LaOF(100) on a ZnWO4(110) substrate by r2SCAN+rVV10 with HSE06 band edges => valence offset (film less substrate) 1.06 eV, conduction offset (film less substrate) 3.11 eV
orthorhombic GaBi (gallium bismide) [Fmmm, orthorhombic] by r2SCAN+rVV10 => mean Bader basin volume (Ga) 19.4 Å³, mean Bader basin volume (Bi) 32.0 Å³
triclinic C12H12N2O5S [P-1, triclinic] by r2SCAN+rVV10 shifted to the HSE06 gap => refractive index at 589 nm (at 50° from b) 1.56, refractive index at 589 nm (at 36° from a) 2.02, refractive index at 589 nm (at 43° from c) 2.57
rhombohedral As8 Ba4 Ce1 Th3 [R-3m, rhombohedral] by r2SCAN+rVV10 => formation energy -1.56 eV per atom
monoclinic Po1 Ru1 Sb1 [P21/c, monoclinic] by r2SCAN meta-GGA => mean Bader charge (Ru) -0.34 e, mean Bader charge (Sb) 0.24 e, mean Bader charge (Po) 0.10 e
K2NaCdBr5 [Cmc21] by r2SCAN+rVV10 => energy above hull 26 meV/atom, cohesive energy 2.92 eV/atom, density 3.73 g/cm³
orthorhombic In1 Y3 [Immm, orthorhombic] by r2SCAN meta-GGA => permittivity at 633 nm (ε1) 2.7, permittivity at 633 nm (ε2) 18
ScRu2Al2 [P4/mbm] by r2SCAN meta-GGA => nearest neighbours (Ru–Al) 2.56 Å, nearest neighbours (Sc–Ru) 2.67 Å